{"compound": "Cu2Lu2Li2P3", "space_group": "P-3m1", "method": "r²SCAN", "cell volume V (Z = 1) [Å³]": 142.4}
{"compound": "Al7Zn", "space_group": "P4/mmm", "method": "GGA-PBEsol", "unit cell volume [Å³]": 127.9, "number of atoms in the cell": 8}
{"compound": "Al2Hg2Y", "space_group": "I4/mmm", "method": "LDA", "cell volume (Z = 2) [Å³]": 201.7, "volume per atom [Å³]": 20.17}
{"compound": "TaPrTe", "space_group": "P4/nmm", "method": "GGA-PBEsol", "conventional cell volume (Z = 2) [Å³]": 140.1}
{"compound": "BaI2", "space_group": "I4_1/amd", "method": "GGA-PBE", "cell volume [Å³]": 760.0, "number of atoms in the cell": 12}
{"compound": "Pd2PtCoSi4", "space_group": "Pm", "method": "GGA-PBEsol", "volume of the unit cell [Å³]": 110.5, "number of atoms in the cell": 8}
{"compound": "Bi2HgInAs2", "space_group": "Pm", "method": "GGA-PBEsol", "cell volume V (Z = 1) [Å³]": 157.5}
{"compound": "CdZrN2", "space_group": "I41/amd", "method": "r²SCAN", "conventional cell volume (16 atoms) [Å³]": 208.0}
{"compound": "Rh3MgH4", "space_group": "Pm-3m", "method": "r2SCAN+rVV10", "unit cell volume (Z = 1) [Å³]": 64.40}
{"compound": "ZnHgSSe", "space_group": "P3m1", "method": "PET-OMAD-S (machine-learned potential)", "unit cell volume [Å³]": 95.02, "number of formula units Z": 1}
{"compound": "LaIn2O4I", "space_group": "P4/mmm", "method": "HSE06", "volume of the conventional unit cell [Å³]": 147.3, "number of formula units Z": 1}
{"compound": "Zr3SrCS5", "space_group": "P2_1/c", "method": "r²SCAN", "cell volume [Å³]": 825.6, "number of atoms in the cell": 40}
{"compound": "BiSbSe3", "space_group": "R3m", "method": "r2SCAN+rVV10", "cell volume (hexagonal axes, 15 atoms) [Å³]": 423.8}
{"compound": "CaO2", "space_group": "P-6m2", "method": "r²SCAN", "unit cell volume (3 atoms) [Å³]": 41.49}
{"compound": "RuSbS", "space_group": "P2_1/c", "method": "r2SCAN+rVV10", "volume of the unit cell (12 atoms) [Å³]": 219.8}
{"compound": "SrCo4RhP2", "space_group": "Immm", "method": "GGA-PBEsol", "unit cell volume [Å³]": 215.4, "number of atoms in the cell": 16}
{"compound": "HgF2", "space_group": "Cmce", "method": "r²SCAN", "unit cell volume [Å³]": 177.2, "number of formula units Z": 4}
{"compound": "InSb", "space_group": "R-3m", "method": "optB86b-vdW", "unit-cell volume (hexagonal axes) [Å³]": 170.3, "number of atoms in the cell": 6, "volume per atom [Å³]": 28.38}
{"compound": "Li2NaSb", "space_group": "Amm2", "method": "HSE06", "unit cell volume [Å³]": 242.5, "number of formula units Z": 2}
{"compound": "Ga2KCsI8", "space_group": "R-3", "method": "r2SCAN+rVV10", "cell volume V (hexagonal axes, 36 atoms) [Å³]": 1577}
{"compound": "AgMnSe2", "space_group": "P-3m1", "method": "GGA-PBEsol", "unit-cell volume [Å³]": 76.58, "number of formula units Z": 1}
{"compound": "Ni3SrGe2", "space_group": "C2/m", "method": "r²SCAN", "unit cell volume (Z = 4) [Å³]": 395.8}
{"compound": "AlYSr2O5", "space_group": "P2_1/m", "method": "r²SCAN", "unit cell volume (18 atoms) [Å³]": 264.1}
{"compound": "Ni4PtFe2Mn", "space_group": "Amm2", "method": "r2SCAN+rVV10", "unit cell volume [Å³]": 190.3, "number of atoms in the cell": 16}